Ti$_3$CdC$_2$ [P$\bar{3}$m1, #164] was studied in r²SCAN, where its volume of the unit cell (Z = 1) equals 79.92 Å³. Within r2SCAN+rVV10, Cu$_5$Se$_3$ [Pmmn, #59] is found to have a unit cell volume (Z = 2) of 268.5 Å³.